DFT results

Formula; Space group; Theory; Result
Ni5InTe; P4/mmm; OFR2; "cell volume V (Z = 1) 96.70 Å³; volume per atom 13.81 Å³"
AlGa3O4; #5; MACE-MPA-0 (machine-learned potential); "cell volume 214.1 Å³; number of formula units Z 2"
Hf5Pt19; #189; r2SCAN meta-GGA; "unit cell volume (Z = 1) 384.0 Å³; volume per atom 16.00 Å³"
KNaIn2I2Br2; P2/m; DFT (PBEsol); "cell volume V 289.5 Å³; number of formula units Z 1; volume per atom 36.19 Å³"
Y4CuZn; #123; r2SCAN meta-GGA; "unit-cell volume 155.7 Å³; number of atoms in the cell 6"
melilite-type Be2Nd2SiO7; -; r2SCAN meta-GGA; "volume of the unit cell 270.2 Å³; number of formula units Z 2; volume per atom 11.26 Å³"
GeSi3; P-4m2; vdW-DF2; "conventional cell volume 90.64 Å³; number of atoms in the cell 4"
ordered Ba1.5Ca0.5HfSe4; #164; SevenNet-l3i5 (machine-learned potential); "unit-cell volume 474.4 Å³; number of atoms in the cell 14"